- trigonal SnGeTe3 (P-31m): r2SCAN+rVV10 field gradient Vzz (Sn) 1.03 ×10²¹ V/m², field gradient's asymmetry (Sn) 0.00, field gradient Vzz (Ge) -3.66 ×10²¹ V/m², field gradient's asymmetry (Ge) 0.00, quadrupole coupling size (Ge) 17.4 MHz, highest NQR line (Ge) 2.89 MHz
- cubic ordered Rb1.75Li0.25O (P-43m): r²SCAN volume 24.0 Å³ per atom
- orthorhombic In2AgLa (Cmcm): r²SCAN volume 26.2 Å³ per atom
- tetragonal AlSr2BaO4F (I4/mcm), biaxially strained by -0.8% in the (110) plane: HSE volume 14.7 Å³ per atom
- monoclinic VMgP2O7 (C2): r2SCAN+U shifted to the HSE06 gap refractive index at long wavelengths 1.68, electronic permittivity 2.81, refractive index at 589 nm 1.69, birefringence at long wavelengths 0.012, birefringence at 589 nm 0.012, Abbe number 68
- rhombohedral Cd3BeS2Se2 (R3m): r2SCAN+rVV10 theoretical smallest direct gap 1.263 eV
- monoclinic Pd2PtSe6 (C2/m): HSEsol theoretical band gap 0.00 eV
- monoclinic Bi4Pt3Rh (P2/m): r²SCAN elastic constant (C11) 210 GPa, elastic constant (C12) 87.2 GPa, elastic constant (C13) 87.5 GPa, elastic constant (C22) 156 GPa, elastic constant (C23) 104 GPa, elastic constant (C33) 157 GPa
- Th2RuPt3Si4 (P-4m2): r²SCAN reflectance (450 nm) 46 %, reflectance (550 nm) 49 %, reflectance (633 nm) 49 %, reflectance (650 nm) 49 %
- orthorhombic MgCaSrPAs (Cmc21): HSE lowest optical phonon at the zone centre (negative if imaginary) 82.50 cm⁻¹
- monoclinic TiCu3Cs2F12 (P21/c): r²SCAN rms displacement along one axis at 298 K (Cs) 0.171 Å, rms displacement along one axis at 298 K (Cu) 0.103 Å, rms displacement along one axis at 298 K (Ti) 0.106 Å, rms displacement along one axis at 298 K (F) 0.152 Å
- monoclinic La2Te4O11 (C2/c): r²SCAN energy above hull 0.0 meV/atom, cohesive energy 4.81 eV/atom, density 5.86 g/cm³, formation energy with spin-orbit coupling -1.967 eV/atom [lab value: formation enthalpy -3116.5 kJ/mol (298.15 K, solution calorimetry)]